When orthorhombic MgZnAl2GeTe3 in Pmm2 is calculated with HSE06 hybrid DFT, the total magnetic moment is 0.00 μB per formula unit.

We ran r2SCAN meta-GGA on cubic SrCu6O8 in Fm-3m (remark: the magnetic order is undecided) and found that its total spin moment is 0.70 μB/formula unit.

When tetragonal Li2AgGa3 in I41/amd is calculated with r2SCAN meta-GGA, the net magnetic moment is 0.00 μB/formula unit.

When rhombohedral Co2Cu3Al2 in R3m is calculated with DFT (PBEsol) (remark: another spin order may be lower), the magnetic moment per formula unit is 2.57 μB.

When hexagonal La5Sn3Se in P63/mcm is calculated with r2SCAN meta-GGA, the total spin moment is 0.96 μB per formula unit.

We ran r2SCAN meta-GGA on orthorhombic LiGd4AuO8 in Cmmm and found that its magnetic moment is 0.00 μB/formula unit.

When palmierite-type Sr3(PO4)2 is calculated with r2SCAN meta-GGA, the total magnetic moment is 0.00 μB/formula unit.

When triclinic HFeO2 in P1 is calculated with HSE06 hybrid DFT, the M_tot per f.u. is 0.00 μB.

We ran DFT (PBE) on trigonal Ta3MnFe2 in P-3m1 and found that its magnetic moment is 1.75 μB/formula unit.

We ran HSE06 hybrid DFT on L10 MnNi in P4/mmm (remark: doubtful: it relaxed to a cell whose proportions differ from the given one's by over 8%) and found that its total spin moment is 0.00 μB per formula unit.

When inverse Heusler Fe2RhGe is calculated with r2SCAN meta-GGA, the magnetic moment is 5.43 μB/formula unit.

We ran PW91 on trigonal WCo2Cu in P3m1 (remark: another spin order may be lower) and found that its net moment is 2.51 μB/formula unit.

When tetragonal Be2GeSe4 in I-4 is calculated with r²SCAN+rVV10, the net magnetic moment is 0.00 μB per formula unit.

When pyrite-type PtBi2 in Pa-3 is calculated with r2SCAN meta-GGA, the total magnetic moment is 0.00 μB per formula unit.

We ran r²SCAN+rVV10 on orthorhombic BeAl2S4 in Pnma and found that its total spin moment per formula unit is 0.00 μB.

We ran r2SCAN meta-GGA on hexagonal CdHSeF in P6cc and found that its net moment per formula unit is 0.00 μB.

We ran optB88-vdW on orthorhombic WTe2 in Pmn21 and found that its magnetic moment per formula unit is 0.00 μB.

We ran r2SCAN meta-GGA on rhombohedral Pd3B in R-3c and found that its magnetic moment is 0.00 μB/formula unit.

When tetragonal AgI in P42/ncm is calculated with r²SCAN+D4, the total spin moment per formula unit is 0.00 μB.

When LiBaYMgCd2Sb4 in P21/m is calculated with r2SCAN meta-GGA, the total magnetic moment is 0.00 μB per formula unit.

When ScReC2 in R3m is calculated with r2SCAN meta-GGA, the magnetic moment is 0.00 μB per formula unit.

When InNiBr3 in Pnma is calculated with DFT-LDA (remark: another spin order may be lower), the magnetic moment per formula unit is 1.95 μB.

When Sc5As2 in Cmcm is calculated with DFT (PBEsol), the total spin moment is 0.00 μB per formula unit.

When monoclinic FePdSbO5 in Cc is calculated with r²SCAN+U+rVV10, the magnetic moment is 0.00 μB per formula unit.

We ran r²SCAN+rVV10 on orthorhombic Ge2Se5 in C2221 and found that its total magnetic moment per formula unit is 0.00 μB.

When orthorhombic NaZrNSe in Pmmn is calculated with r2SCAN meta-GGA, the magnetic moment is 0.00 μB/formula unit.

When rhombohedral CsZn2CrI8 in R-3 is calculated with r²SCAN+U+rVV10, the magnetic moment is 3.0 μB/formula unit.

When monoclinic Ni2GaSi in P21 is calculated with r2SCAN meta-GGA, the net magnetic moment is 0.00 μB per formula unit.

When Au2Ga2Sn in I4/mmm is calculated with r2SCAN meta-GGA, the M_tot per f.u. is 0.00 μB.

We ran v2-sregTM on hexagonal Ba2PdNiSb2 in P-6m2 and found that its magnetic moment per formula unit is 0.36 μB.

We ran r²SCAN+U on Rb2LiFeF6 in Fm-3m and found that its net magnetic moment is 0.00 μB per formula unit.

We ran r2SCAN meta-GGA on tetragonal AuGaZrO4 in P4/nmm and found that its magnetic moment is 0.00 μB per formula unit.